formula  symmetry  case  theory  remark  energy of substitution [eV]
3R-CuLaO2  -  La-site W, 1 out of 8  SOGGA  doubtful: it includes the strain energy of another functional's geometry  7.47
NiFe2Hf3  P4/mmm  Ni-site Pt, 1 out of 4  HSE06 hybrid DFT  -  -1.53
Sn6Nb6Ca  P6/mmm  Sn-site In (site 1 of 3), 1 out of 12  TM  doubtful: it includes the strain energy of another functional's geometry  0.93
CaGe2P2  R-3m  Sn substituting for Ge, 1 in 14  r2SCAN+rVV10  -  -0.16